formula & space group & theory & calculated bandgap [eV] \\
\hline
SrPdP2O7 & Imma & HSE06 & 2.55 \\